MACE-MPA-0 (machine-learned potential) gives PtCoAl (space group C2/m) a unit-cell volume of 160.3 Å³, a number of atoms in the cell of 12 and a volume per atom of 13.36 Å³.
r²SCAN+rVV10 predicts that NbOBr3 (space group P-42_1m, #113) has a conventional cell volume (Z = 4) of 520.4 Å³.